Computed values

## Ti4Pd2Zn5 in P2/m
r2SCAN meta-GGA results
C46: -4.3 GPa

## TiAuGa2 in P4/mmm, (1 1 1) slab
r2SCAN meta-GGA results
work function φ: 4.4 eV

## barium tetragermanate-type BaSi4O9 in P321, Al_Si defect, site 1a at 0 0 0, in the growth that favours it most
r2SCAN with HSE06 band edges results
formation energy with the Fermi level at midgap: -0.50 eV

## CrCo5As in P4/mmm
r2SCAN meta-GGA results
ρλ product along the least favorable axis: 77.8 ×10⁻¹⁶ Ω m²

## Mg2NiAl3 in P63/mmc
r2SCAN meta-GGA results
phonon-limited basal-plane resistivity at 300 K: 9.950 uOhm cm
phonon-limited resistivity along the c axis at 300 K: 13.10 uOhm cm
electron-phonon interaction constant lambda: 0.295
conduction-electron mean free path at 300 K: 14.45 nm

## La3Bi7 in Cmmm
r2SCAN+rVV10 results
ρλ product along the least favorable axis: 23.8 ×10⁻¹⁶ Ω m²

## V3FeCo4 in I4/mmm
DFT (PBEsol) results
volume: 11 Å³ per atom

## Pd8AuIn2 in C2/m
r2SCAN meta-GGA results
free-carrier plasma energy without interband screening: 4.82 eV
smallest eigenvalue of the unscreened plasma frequency tensor: 4.28 eV
localized surface plasmon resonance quality factor −ε1/ε2 at 633 nm: 0.47
opaque-surface solar absorptance α_sol: 35 %
visible light transmittance of a 10 nm film: 28 %
hyperbolic window width: 0.00 eV

## Gd7LuO12 in I212121
r2SCAN meta-GGA results
gravimetric heat capacity at constant volume (298 K): 0.282 J g⁻¹ K⁻¹

## V13Al3 in Amm2
r2SCAN meta-GGA results
magnetic moment: 0.1 μB per atom

## YMgGe in Pnma
r2SCAN meta-GGA results
minimum Mg–Ge interatomic distance: 2.74 Å
minimum Y–Ge interatomic distance: 3.02 Å

## Ti2WO6 in P-31m, (10-10) surface, ending in TiO2 over WO2
r2SCAN meta-GGA results
mean in-plane tensile surface stress: 0.2 N/m

## Co6AlSi in P4/mmm
r2SCAN meta-GGA results
interband contribution to ε2 at 0.5 eV: 41
interband contribution to ε2 at 0.75 eV: 22
interband contribution to ε2 at 1 eV: 13
interband contribution to ε2 at 1.25 eV: 16
interband contribution to ε2 at 1.5 eV: 22
interband contribution to ε2 at 2 eV: 28

## TiBe12 in I4/mmm
BLYP results
unit cell dimension a: 7.335 Å
c-axis length: 4.166 Å
measured: a = 7.35 Å (Mn12Th type)

## Fe2NiPd in Cmmm
r2SCAN meta-GGA results
remark: without LO-TO splitting
highest-frequency Γ mode without LO–TO splitting: 298 cm-1

## NpCr2Ge2 in Immm
r2SCAN meta-GGA results
E_hull: 0.0 meV per atom
cohesive energy of the solid: 4.17 eV per atom
ρ: 8.79 g cm⁻³
heat of formation with spin-orbit effects included: -0.329 eV per atom